Compound & Space group & System & Theory & Remark & Result & observed \\
\hline
Pd4Cu & I4/mmm & - & r2SCAN & doubtful & mean density of states in a window of roughly ±0.2 eV centred on EF 1.628 states/eV per atom & - \\
La2YbRhO6 & P21/c & - & r2SCAN & - & μ0M 0.086 T & - \\
LaYNb & P4/nmm & - & r2SCAN & - & Y-site field-gradient asymmetry parameter 0.00; electric field gradient Vzz at Nb 9.80 ×10²¹ V/m²; Nb-site field-gradient asymmetry parameter 0.00; absolute value of eQV_zz/h at the niobium nucleus 75.8 MHz & - \\
Fe2MoTe6 & C2/m & - & HSE06 & doubtful: it includes the strain energy of another functional's geometry & heat of formation 0.14 eV atom⁻¹ & - \\
Rb4KReO6 & C2/m & - & r2SCAN & - & absolute value of eQV_zz/h at the rhenium nucleus 214 MHz; position of the highest-frequency peak in the rhenium NQR spectrum 61.6 MHz & - \\
Sr2AgGa2 & C2/m & - & r2SCAN & - & elastic stiffness C11 44.3 GPa; elastic stiffness C12 31.7 GPa; elastic stiffness C13 4.3 GPa; elastic stiffness C22 71.5 GPa; elastic stiffness C23 26.0 GPa; elastic stiffness C33 49.2 GPa & - \\
La3Pt4Zn2 & C2/m & - & r2SCAN & - & ħω_p (intraband, unscreened) 3.53 eV; smallest principal value of unscreened ħω_p 2.85 eV; lowest bulk plasmon energy 12.47 eV; quasi-static Q_LSPR (−ε1/ε2) at 633 nm 0.10; fraction of incident sunlight absorbed by an opaque specimen 44 %; visible transmittance T_vis at a film thickness of 10 nm 35 % & - \\
CrB(010)/InN(10-10) contact & - & - & r2SCAN+rVV10 with HSE06 band edges & this method failed a lab check: a barrier's change between two metals on one substrate & n-SBH -0.77 eV; p-SBH 1.45 eV & - \\
Bi2Se3 & P2_1/m & positive charge carriers (holes) & r2SCAN + SOC & The undoped crystal's own electrons and holes change the coefficient by 10 μV/K or more up to 10¹⁹ per cm³ at 600 K and up to 10²⁰ at 900 K, and the second set's often at heavier doping and lower temperature too. Those values, of which some even have their sign reversed, hang on the gap, and on giving electrons and holes the same relaxation time. r2SCAN usually makes a gap too narrow. HSE06 gives these bands a gap of 0.62 eV & maximum power factor divided by relaxation time at 300 K 14 ×10¹⁰ W/(m K² s); maximum power factor divided by relaxation time at 600 K 28 ×10¹⁰ W/(m K² s); maximum power factor divided by relaxation time at 900 K 40 ×10¹⁰ W/(m K² s) & - \\
HfZrCSe & R3m & - & r2SCAN & - & heat of formation -1.37 eV atom⁻¹ & - \\
Mg3Ru & Pmmn & - & r2SCAN & - & elastic stiffness C11 167 GPa; elastic stiffness C12 33.8 GPa; elastic stiffness C13 56.3 GPa; elastic stiffness C22 138 GPa; elastic stiffness C23 58.8 GPa; elastic stiffness C33 117 GPa & - \\
V3W3B4 & Amm2 & - & r2SCAN & - & reflectance at 450 nm 50 %; reflectance at 550 nm 57 %; reflectance at 633 nm 58 %; reflectance at 650 nm 57 % & - \\
Se & Pm-3m & - & PBEsol & - & bulk modulus B 81 GPa & Se (hexagonal, P3121): bulk modulus = 9.1 GPa (298 K) \\
SrRhAl9 & P6_3/mmc & - & r2SCAN & - & imaginary dielectric function ε2 (interband only) at 3 eV 18; imaginary dielectric function ε2 (interband only) at 5 eV 5.0 & - \\
Sr2Fe(CN)2 & Ibam & - & r2SCAN shifted to the HSE06 gap & - & RI (long-wavelength limit) 3.11; electronic dielectric constant 9.70; 589 nm refractive index 3.74; birefringence Δn at long wavelengths 0.732; optical birefringence at 589 nm 1.453; direct-transition absorption onset at α = 1 × 10⁴ cm⁻¹ 1.63 eV & - \\
SrNb2O6 & C2/m & - & r2SCAN & - & minimum optical phonon frequency ω_min at the Γ point (imaginary modes negative) 111.1 cm⁻¹; relative permittivity εr (electronic contribution, averaged over directions) 3.850; n_avg (long-wavelength limit, mean over directions) 1.962 & - \\
(110) Nb8Ni surface & I4/mmm & t_film = 6.8 Å & PET-OMat-S (machine-learned potential) & - & E_surf 2.25 J/m^2 & - \\
(010) InAlS3 surface & Cmc2_1 & S termination above S and Al, from the bulk band edges & HSE06 & - & surface electron affinity χ 4.45 eV & - \\
monoclinic HfO2 & - & Ta–Mg defect pair (TaHf–MgHf) & r2SCAN & the host may rearrange around Mg_Hf–Ta_Hf(+1) & metastable (+/0) charge transition level above the VBM 0.40 eV & - \\
Hf2V3Ga & R-3m & - & r2SCAN & - & C_abs/V of a small sphere in water (400–700 nm) 14 μm²/μm³; C_abs/V of a small sphere in water (700–1350 nm) 5.0 μm²/μm³ & - \\
HgCd3Te4 & P-43m & neutral Hg vacancy, Hg-rich & r2SCAN+rVV10 & - & defect formation energy (no ionic relaxation) 2.32 eV; change in total magnetic moment 0.0 Bohr magnetons & - \\
KNa4BiO5 & C2/m & - & r2SCAN & - & electric field gradient Vzz at K 8.35 ×10²¹ V/m²; K-site field-gradient asymmetry parameter 0.92; absolute value of eQV_zz/h at the potassium nucleus 12.2 MHz; position of the highest-frequency peak in the potassium NQR spectrum 6.90 MHz; electric field gradient Vzz at Bi 45.7 ×10²¹ V/m²; Bi-site field-gradient asymmetry parameter 0.13 & - \\
WTeS/PtSTe bilayer & - & - & HSE06 with r2SCAN's spin-orbit shift & - & theoretical band gap of the bottom layer 1.23 eV; theoretical band gap of the top layer 1.65 eV & - \\
CsAcZnO3 & P2_1/m & - & r2SCAN & - & avg. Bader charge (Cs) 0.83 e; avg. Bader charge (Zn) 1.17 e; avg. Bader charge (Ac) 2.20 e; avg. Bader charge (O) -1.40 e & - \\